* Gd4Ru6O19 (#197): r2SCAN magnetic moment 36.00 μB/formula unit